BaAg2Te2 [Pnma]
functional: r2SCAN+rVV10 shifted to the HSE06 gap
RI (long-wavelength limit): 2.97
electronic dielectric constant: 8.81
refractive index at 589 nm: 3.53
long-wavelength Δn: 0.144
birefringence value (Δn) at λ = 589 nm: 0.613
direct absorption edge (α = 1 μm⁻¹): 1.52 eV

B20 CrGe [P213]
functional: PBEsol
calculated electronic band gap: 0.00 eV

La₂YPt₄Ga₃ [C222], neutral platinum vacancy (V_Pt) (site 3 of 3), 30-atom supercell, referenced to the pure elements
functional: HSE06
remark: doubtful: it includes the strain energy of another functional's geometry
defect formation energy: 2.65 eV

La₈CN₃ [C2/m]
functional: r2SCAN+rVV10
first-neighbor distance r(La–N): 2.56 Å
first-neighbor distance r(La–C): 2.58 Å

B20 nickel monosilicide
functional: HSEsol
lowest optical phonon frequency at Γ (imaginary shown as negative): 110.5 1/cm

Ag3BiSe3 [R-3]
functional: r2SCAN+rVV10
stiffness coefficient c15: 6.5 GPa

Ca₂Mg₃Zn [R3̄m]
functional: r2SCAN
color coordinate L*: 92
redness (a*): -3
b* value: 15
C*: 15

Na3Ag3W2O6F6 [R-3]
functional: r2SCAN
shear modulus: 14.8 GPa
E: 41.0 GPa
ν: 0.38
D_calc: 5.97 g/cm³
bulk modulus −V(∂P/∂V): 57.1 GPa
universal anisotropic index: 0.95